DFT results

formula	symmetry	functional	remark	net magnetic moment per f.u. [μ_B]
LiTi<sub>2</sub>N<sub>3</sub>	Cmcm, No. 63	HSE06	-	0.00
Ti<sub>2</sub>Ru	P-3m1, No. 164	revTPSS	another spin order may be lower	0.98
Sc6ZrN7	I4/mmm	r²SCAN	-	0.00
wolframite InTaO<sub>4</sub>	P2/c, No. 13	r²SCAN	-	0.00
RhCu	P-6m2	PW91	-	0.31
KIr<sub>2</sub>Ge<sub>2</sub>	I4/mmm, No. 139	r²SCAN	-	0.00
Fe<sub>3</sub>NiB<sub>4</sub>	Imm2, No. 44	r²SCAN	another spin order may be lower	5.00
GeS<sub>4</sub>	I4<sub>1</sub>/amd, No. 141	r2SCAN+rVV10	-	0.00
Bi<sub>6</sub>WO<sub>12</sub>	R-3, No. 148	r2SCAN+rVV10	-	0.00
BaNiRuO<sub>6</sub>	C2, No. 5	r2SCAN+U	-	0.00
α-PbO2-type SnO<sub>2</sub>	-	r2SCAN+rVV10	-	0.00
DyNbO<sub>4</sub>	I4<sub>1</sub>/amd, No. 141	HSE06	other calculations of this phase find no net moment	5.00
NbBC	Cmcm, No. 63	r²SCAN	-	0.00
NaCeP2Se6	P21/c	HSE06	-	1.0
Hg<sub>4</sub>I<sub>7</sub>Br	P-1, No. 2	r2SCAN+rVV10	-	0.00
double perovskite Ba<sub>2</sub>YBiO<sub>6</sub>	-	r2SCAN+rVV10	-	0.00
YIr3Ga2	P6/mmm	r²SCAN	-	0.00
MnFe4Pd11	Cm	PBE	another spin order may be lower	19.75
Fe<sub>3</sub>B<sub>2</sub>	P4/mbm, No. 127	PBEsol	-	5.09
Co<sub>2</sub>FeSi	Fm-3m, No. 225	PBE+D2	-	5.30
Ca<sub>2</sub>FeScO<sub>6</sub>	P2<sub>1</sub>/c, No. 14	r2SCAN+U	-	0.00
In<sub>5</sub>As<sub>3</sub>P<sub>2</sub>	C2, No. 5	r2SCAN+rVV10	-	0.00
Heusler NbCo<sub>2</sub>Al	Fm-3m, No. 225	SOGGA	-	1.99
RaGeAs<sub>2</sub>	P2<sub>1</sub>/c, No. 14	HSE06+D3	-	0.00